Calculated properties

AlB2As3 in P-3m1 | LDA | unit cell volume (12 atoms) 195.6 Å³
ZnSnO2 in Pm | rev-vdW-DF2 | unit cell volume 61.03 Å³ | number of atoms in the cell 4